compound & space group & theory & remark & result \\
\hline
HfMoSe4 & C2/m & DFT-HSE06 & another spin order may be lower & magnetic moment 2.01 μB per formula unit \\
Cr$_2$PAs & No. 187 & DFT-PBE & another spin order may be lower & net magnetic moment 4.39 μB/formula unit \\
Co$_2$ZnO$_4$ & No. 227 & r2SCAN+U & - & total spin moment 0.00 μB/formula unit \\
ScMg2Ni6B2P & R-3m & DFT-r2SCAN & - & magnetic moment 0.00 μB per formula unit \\
In$_4$BiTe$_3$ & No. 166 & r2SCAN+rVV10 & - & magnetic moment per formula unit 0.00 μB \\
IrLaH$_6$ & No. 205 & DFT-r2SCAN & - & magnetic moment per formula unit 0.00 μB \\
InNi$_2$MnN & No. 123 & DFT-r2SCAN & other calculations of this phase find no net moment & total spin moment per formula unit 3.13 μB \\
GaAg$_3$I$_4$ & No. 3 & r2SCAN+rVV10 & - & magnetic moment 0.00 μB/formula unit \\
In$_2$CdSiP$_4$ & No. 121 & DFT-r2SCAN & - & magnetic moment per formula unit 0.00 μB \\
V$_3$TiLi$_3$O$_8$ & No. 12 & r2SCAN+U & - & net magnetic moment 2.00 μB/formula unit \\
ZnMnSSe & No. 8 & DFT-PBEsol & - & net moment per formula unit 0.00 μB \\
UPaRaO$_6$ & No. 129 & r2SCAN+U & the magnetic order is undecided & net magnetic moment 1.00 μB per formula unit \\
TaCrN2 & P3m1 & SCAN & another spin order may be lower & net magnetic moment 1.50 μB per formula unit \\
Ba2Be3O5 & P321 & DFT-r2SCAN & - & total magnetic moment 0.00 μB/formula unit \\
La2FeAlO6 & P4/mmm & DFT-PBEsol & another spin order may be lower & total magnetic moment 2.32 μB/formula unit \\
VTi$_{15}$N$_8$ & No. 44 & DFT-r2SCAN & - & magnetic moment 0.00 μB/formula unit \\
TlBiZr2Cl4 & P-6m2 & r2SCAN+rVV10 & - & net moment 0.00 μB/formula unit \\
Bi$_2$InLi & No. 123 & r2SCAN+rVV10 & - & magnetic moment per formula unit 0.00 μB \\
Ni$_{12}$CoFe$_3$ & No. 38 & HISS & doubtful: the run may have ended in a false, metastable or unconverged electronic or spin state; another spin order may be lower & total magnetic moment per formula unit 21.04 μB \\
Tc$_4$NbTi$_3$ & No. 139 & DFT-r2SCAN & - & net moment per formula unit 0.00 μB \\
NiCo$_4$ & No. 71 & DFT-r2SCAN & - & total spin moment 7.90 μB per formula unit \\
Ni$_9$La$_{15}$O$_{32}$ & No. 1 & r2SCAN+U & the magnetic order is undecided & magnetic moment 9.00 μB/formula unit \\
Sc$_2$BaO$_4$ & No. 63 & PBE0 & - & total magnetic moment 0.00 μB per formula unit \\
ScYS & No. 156 & DFT-r2SCAN & - & total magnetic moment 0.00 μB/formula unit \\
Ti$_3$MgO$_4$ & No. 225 & r2SCAN+U & - & net moment per formula unit 0.00 μB \\
Cr$_4$Sc$_2$Si$_5$ & No. 72 & DFT-PBE & other calculations of this phase find no net moment & net magnetic moment per f.u. 1.18 μ_B \\
baddeleyite-type LuOF & - & DFT-r2SCAN & - & net magnetic moment per f.u. 0.00 μ_B \\
PbLi$_7$Si$_2$ & No. 65 & DFT-PBEsol & - & net magnetic moment per f.u. 0.00 μ_B \\
CoSe & R3m & DFT-r2SCAN & - & total spin moment per formula unit 0.23 μB \\
SnPO3F & P1 & DFT-r2SCAN & - & magnetic moment 0.00 μB per formula unit \\
half-Heusler SnPtMg & - & DFT-PBEsol & - & magnetic moment 0.00 μB per formula unit \\
Mn$_{15}$O$_{28}$ & No. 2 & r2SCAN+U & - & magnetic moment 49.00 μB/formula unit \\